First-principles data

crystal  space group  theory  lattice thermal conductivity along the a axis at 300 K from the Boltzmann transport equation with r2SCAN [W/(m·K)]  lattice contribution to the thermal conductivity along b at 300 K (Boltzmann transport, r2SCAN meta-GGA) [W/(m·K)]  c-axis κ_lat at 300 K from first-principles Boltzmann transport (r²SCAN) [W/(m·K)]  κ-weighted median phonon MFP (r2SCAN, BTE, 300 K) [nm]  r2SCAN-BTE orientationally averaged lattice thermal conductivity at 300 K in the isotopically pure limit [W/(m·K)]  four-phonon scattering fraction for heat-carrying modes at 300 K from the Boltzmann transport equation with r2SCAN [%]
orthorhombic Hf1 O4 Ti1  P2_12_12  r2SCAN meta-GGA  5.02  6.32  3.41  33.3  4.93  8.0